First-principles data

In the lab, In2Se3 (phase not stated) shows a smallest direct gap of 1.42 eV (direct). In the lab, In2Se3 (α) shows a band gap of 1.2 eV. With HSE, we obtain for In2Se3 (Cmc2_1, #36) a theoretical minimum direct band gap of 1.34 eV and a theoretical band gap including spin-orbit coupling of 0.90 eV. Calculations on Ba3Sr3Ag4Te14 (P6_3/m, #176) with HSE yield a theoretical minimum direct band gap of 1.35 eV. Calculations on Rb2NbOF5 (I4mm, #107) with r²SCAN yield a theoretical minimum direct band gap of 5.10 eV. Calculations on RbTmTe4 (P4/nbm, #125) with HSE (remark: 4f levels left out) yield a theoretical minimum direct band gap of 1.56 eV, a theoretical band gap including spin-orbit coupling of 0.56 eV and a theoretical smallest direct gap including spin–orbit coupling (SOC) of 1.49 eV. Calculations on HfPN3 (C2/c, #15) with HSE yield a theoretical minimum direct band gap of 4.04 eV, a theoretical band gap including spin-orbit coupling of 3.55 eV and a theoretical smallest direct gap including spin–orbit coupling (SOC) of 4.03 eV. Calculations on Hg3CdSe4 (Pmn2_1, #31) with HSE yield a theoretical minimum direct band gap of 0.29 eV. Calculations on ZnBe2O3 (Cmc2_1, #36) with HSE yield a theoretical minimum direct band gap of 5.79 eV. Calculations on C6H9N2O5P (Cc, #9) with HSE yield a theoretical minimum direct band gap of 4.59 eV and a theoretical band gap including spin-orbit coupling of 4.55 eV. With HSE, we obtain for Li5SbSe4 (Immm, #71) a theoretical minimum direct band gap of 1.90 eV, a theoretical band gap including spin-orbit coupling of 1.45 eV and a theoretical smallest direct gap including spin–orbit coupling (SOC) of 1.84 eV. With HSE, we obtain for Al2BiAs (I-42d, #122) a theoretical minimum direct band gap of 1.40 eV, a theoretical band gap including spin-orbit coupling of 1.07 eV and a theoretical smallest direct gap including spin–orbit coupling (SOC) of 1.07 eV. With HSE, we obtain for NH4Zn(HPO4)(H2PO4) (P21/c) a theoretical minimum direct band gap of 6.73 eV and a theoretical band gap including spin-orbit coupling of 6.70 eV. In experiments on Mg2SiO4 (Pnma), the band gap is 8.4 eV (forsterite, single crystal). With GW (G₀W₀@r2SCAN), we obtain for olivine Mg2SiO4 a theoretical minimum direct band gap of 8.39 eV, a Z_VBM of 0.81 and a renormalisation factor Z at the conduction-band minimum of 0.87.